Simulation summary

With vdW-DF-C09, we obtain for orthorhombic Ca$_{3}$SeC$_{3}$ in Cmmm, No. 65 a unit cell volume (14 atoms) of 288.3 Å³ and a volume per atom of 20.60 Å³.